| Compound | Symmetry | Functional | Remark | Lowest plasmon energy for the electric field along the most conductive direction or averaged over directions [eV] |
|---|---|---|---|---|
| Ti3AlN | Pm-3m | r²SCAN, for the best-conducting or the mean polarisation | above a zero of ε1 at 0.96 eV that is too damped to count | 14.38 |